We ran r2SCAN+rVV10 on monoclinic BiLaCs2S4 (space group P2/m) and found that its energy separation between the two highest valence bands is 0.56 eV. We ran DFT (r2SCAN) on orthorhombic palladium dioxide (space group Pnnm) and found that its energy separation between the two highest valence bands is 0.00 eV. When triclinic C19H14O2 (space group P-1) is calculated with r2SCAN+rVV10, the energy separation between the two highest valence bands is 0.00 eV. When monoclinic SrPbCN2Cl2 (space group Cm) is calculated with DFT (r2SCAN), the energy separation between the two highest valence bands is 0.65 eV. When monoclinic ZnCs2O2 (space group P21/c) is calculated with DFT (r2SCAN), the energy separation between the two highest valence bands is 0.00 eV. When trigonal SnCa2Cs3Cl9 (space group P-3m1) is calculated with r2SCAN+rVV10, the energy separation between the two highest valence bands is 1.39 eV. When orthorhombic Zr2O9As2 (space group Cmce) is calculated with DFT (r2SCAN), the energy separation between the two highest valence bands is 0.00 eV. When tetragonal LaOS (space group I4/mmm) is calculated with DFT (r2SCAN), the energy separation between the two highest valence bands is 0.00 eV. When monoclinic potassium ditungstate (space group P21/c) is calculated with DFT (r2SCAN), the energy separation between the two highest valence bands is 0.00 eV. We ran r2SCAN+rVV10 on rhombohedral PaKS3 (space group R-3) and found that its energy separation between the two highest valence bands is 0.35 eV. When trigonal cesium hexachlorocerate(IV) (space group P-3m1) is calculated with r2SCAN+rVV10, the energy separation between the two highest valence bands is 0.00 eV. When Cu2HgI2Cl2 (space group P2) is calculated with r2SCAN+rVV10, the energy separation between the two highest valence bands is 0.00 eV.